rhombohedral InZn₂SbO₆ [R3, No. 146] | r2SCAN meta-GGA | average Bader charge of Zn: 1.35 e | average Bader charge of In: 2.02 e | average Bader charge of Sb: 3.05 e | average Bader charge of O: -1.30 e
La6CoGa3 [P21/c] | r2SCAN meta-GGA | EFG Vzz (Co): 10.7 ×10²¹ V/m² | (Vxx − Vyy)/Vzz at the Co site: 0.31 | Co NQCC (absolute value): 109 MHz | highest nuclear quadrupole resonance frequency of cobalt: 23.2 MHz
triclinic Au₂BaSiSe₃S [P1, No. 1] | r2SCAN+rVV10 | shortest Si–S bond length: 2.14 Å | shortest Si–Se bond length: 2.30 Å | shortest Au–S bond length: 2.34 Å | shortest Au–Se bond length: 2.45 Å | shortest Ba–S bond length: 3.31 Å
orthorhombic MgSeO₄ [Pnma, No. 62], fluorine at the oxygen position (F_O), Wyckoff position 8d at (0.12, 0.05, 0.33) | HSE06 hybrid DFT | (+/-) thermodynamic transition level above the valence band edge: 2.84 eV | (+/-) thermodynamic transition level below the conduction band edge: 2.79 eV
monoclinic Au₈Ag₂Cu [C2/m, No. 12] | r2SCAN meta-GGA | ωp: 7.63 eV | √⟨v_F²⟩: 12.0 ×10⁵ m/s | ρ·λ: 10.4 ×10⁻¹⁶ Ω m² | smallest intraband plasma frequency: 7.42 eV | ωp,max: 7.80 eV | product of bulk resistivity and mean free path (ρ0λ) along the optimal axis: 10.1 ×10⁻¹⁶ Ω m²
monoclinic PuTlRbCl₆ [Cc, No. 9] | r2SCAN+U | occupation n_5f per Pu atom: 4.8 | mean energy of the filled plutonium 5f states measured from the valence band edge: -1.47 eV | occupation n_3p per Cl atom: 5.4 | mean energy of the filled chlorine 3p states measured from the valence band edge: -1.41 eV
tetragonal Pt₃Ca₅ [I4/mcm, No. 140] | r2SCAN meta-GGA | Fermi-level density of states g(EF) in the presence of SOC: 0.29 per eV per atom | SOC-corrected cohesive energy: 4.04 eV/atom
Zr4GaGe7 [I-4m2] | r2SCAN meta-GGA | occupation n_4s per Ge atom: 1.3 | DOS-weighted average of E − EF over occupied Ge 4s states: -8.90 eV | occupation n_4p per Ge atom: 2.7 | DOS-weighted average of E − EF over occupied Ge 4p states: -3.50 eV